Computed values

Within r2SCAN with HSE06 band edges, N on the O site (NO) in Al4CO4 (Cmc21, No. 36) (4a (0, 0.2, 0.84)) is found to have a zero-phonon transition energy for electron capture by the q = 0 defect of 2.88 eV, a relaxation energy for electron capture in charge state 0 of 0.92 eV, an average phonon energy for electron capture in charge state 0 of 79 meV, a lower bound to the Huang-Rhys S factor for electron capture at a centre in charge state 0 of 11.6 and a luminescence peak if a centre of charge 0 captures an electron radiatively of 1.96 eV.

Within r2SCAN with HSE06 band edges, an O monovacancy (VO) in Sr7Zr(BO3)6 (R-3, No. 148) (Wyckoff position 18f (0.01, 0.74, 0.8)) is found to have a zero-phonon line (ZPL) for hole capture at q = +1 of 3.08 eV, a relaxation energy E_rel (hole capture, initial charge +1) of 2.34 eV, an avg. phonon energy (h⁺ capture at q = +1) of 77 meV, a S (Huang–Rhys, lower bound) for h⁺ capture at q = +1 of 30.4 and a classical energy barrier for hole capture by multiphonon emission at charge +1 of 0.06 eV.

Within r2SCAN with HSE06 band edges, In on Zn's site in Rb2ZnH4 (Pnma) is found to have a zero-phonon line (ZPL) for hole capture at q = 0 of 3.80 eV, a relaxation energy E_rel (hole capture, initial charge 0) of 1.65 eV, an avg. phonon energy (h⁺ capture at q = 0) of 93 meV, a classical energy barrier for hole capture by multiphonon emission at charge 0 of 0.70 eV, an emission maximum assuming radiative hole capture by a center of charge 0 of 2.15 eV and a photoluminescence linewidth at 300 K for recombination of a valence-band hole with the defect in charge state 0 of 0.95 eV.

Within r2SCAN with HSE06 band edges, Nb on Ti's site in Ti2O(PO4)2 (P-1) (site 2i at 0.28 0.77 0.15) (remark: further charges may be stable) is found to have a zero-phonon line (ZPL) for hole capture at q = 0 of 3.91 eV, a relaxation energy E_rel (hole capture, initial charge 0) of 0.63 eV, an avg. phonon energy (h⁺ capture at q = 0) of 110 meV, a S (Huang–Rhys, lower bound) for h⁺ capture at q = 0 of 5.8, a classical energy barrier for hole capture by multiphonon emission at charge 0 of 4.23 eV and an emission maximum assuming radiative hole capture by a center of charge 0 of 3.28 eV.

Within r2SCAN with HSE06 band edges, Mg on La's site in LaPdSbO6 (P312) (remark: further charges may be stable) is found to have a zero-phonon transition energy for electron capture by the q = 0 defect of 2.70 eV, a relaxation energy for electron capture in charge state 0 of 0.60 eV, an average phonon energy for electron capture in charge state 0 of 54 meV, a lower bound to the Huang-Rhys S factor for electron capture at a centre in charge state 0 of 11.0, a classical nonradiative multiphonon (NMP) barrier for electron capture in charge state 0 of 1.84 eV and a luminescence peak if a centre of charge 0 captures an electron radiatively of 2.10 eV.

A P monovacancy (VP) in Ca3AlP3 (Pnma, No. 62) (4c lattice site at (0.24, 0.25, 0.63) in reduced coordinates) was studied in r2SCAN with HSE06 band edges (remark: further charges may be stable), where its zero-phonon transition energy for electron capture by the q = +2 defect equals 1.02 eV, its relaxation energy for electron capture in charge state +2 equals 0.52 eV, its average phonon energy for electron capture in charge state +2 equals 25 meV, its lower bound to the Huang-Rhys S factor for electron capture at a centre in charge state +2 equals 20.7, its classical nonradiative multiphonon (NMP) barrier for electron capture in charge state +2 equals 0.12 eV and its luminescence peak if a centre of charge +2 captures an electron radiatively equals 0.50 eV.

Within r2SCAN with HSE06 band edges, Tm on the Cd site (TmCd) in CdZnGe2P4 (I-4, No. 82) is found to have a zero-phonon line (ZPL) for hole capture at q = 0 of 1.69 eV, a relaxation energy E_rel (hole capture, initial charge 0) of 0.13 eV, an avg. phonon energy (h⁺ capture at q = 0) of 28 meV, a S (Huang–Rhys, lower bound) for h⁺ capture at q = 0 of 4.6, a classical energy barrier for hole capture by multiphonon emission at charge 0 of 4.67 eV and an emission maximum assuming radiative hole capture by a center of charge 0 of 1.56 eV.

Within r2SCAN with HSE06 band edges, F on the Se site (FSe) in ZnAlPSe (R3m, No. 160) is found to have a zero-phonon line (ZPL) for hole capture at q = -1 of 1.64 eV, a relaxation energy E_rel (hole capture, initial charge -1) of 0.60 eV, an avg. phonon energy (h⁺ capture at q = -1) of 23 meV, a S (Huang–Rhys, lower bound) for h⁺ capture at q = -1 of 25.5, a classical energy barrier for hole capture by multiphonon emission at charge -1 of 0.46 eV and an emission maximum assuming radiative hole capture by a center of charge -1 of 1.05 eV.

Mn on the Nb site (MnNb) in scheelite LuNbO4 was studied in r2SCAN with HSE06 band edges (remark: further charges may be stable), where its zero-phonon line (ZPL) for hole capture at q = -1 equals 2.72 eV, its relaxation energy E_rel (hole capture, initial charge -1) equals 1.19 eV, its avg. phonon energy (h⁺ capture at q = -1) equals 58 meV, its S (Huang–Rhys, lower bound) for h⁺ capture at q = -1 equals 20.4, its classical energy barrier for hole capture by multiphonon emission at charge -1 equals 0.49 eV and its emission maximum assuming radiative hole capture by a center of charge -1 equals 1.52 eV.

A native F interstitial (F_{i}) in Cs2LiAl3F12 (R-3m, No. 166) was studied in r2SCAN with HSE06 band edges, where its zero-phonon transition energy for electron capture by the q = 0 defect equals 6.76 eV, its relaxation energy for electron capture in charge state 0 equals 3.71 eV, its luminescence peak if a centre of charge 0 captures an electron radiatively equals 3.05 eV and its luminescence band width at 300 K for capture of an electron by the defect with charge 0 equals 1.14 eV.

Within r2SCAN with HSE06 band edges, a native O interstitial (O_{i}) in TiAs2O7 (C2/c, No. 15) is found to have a zero-phonon transition energy for electron capture by the q = -1 defect of 2.30 eV, a relaxation energy for electron capture in charge state -1 of 1.56 eV, an average phonon energy for electron capture in charge state -1 of 66 meV, a lower bound to the Huang-Rhys S factor for electron capture at a centre in charge state -1 of 23.7 and a classical nonradiative multiphonon (NMP) barrier for electron capture in charge state -1 of 0.09 eV.

Within r2SCAN with HSE06 band edges, N on the S site (NS) in ordered Cd0.5Zn0.5S (Pna21, No. 33) (4a (0.07, 0.61, 0.64)) (remark: further charges may be stable) is found to have a zero-phonon transition energy for electron capture by the q = 0 defect of 1.96 eV, a relaxation energy for electron capture in charge state 0 of 0.24 eV, an average phonon energy for electron capture in charge state 0 of 35 meV, a lower bound to the Huang-Rhys S factor for electron capture at a centre in charge state 0 of 6.9, a classical nonradiative multiphonon (NMP) barrier for electron capture in charge state 0 of 3.12 eV and a luminescence peak if a centre of charge 0 captures an electron radiatively of 1.72 eV.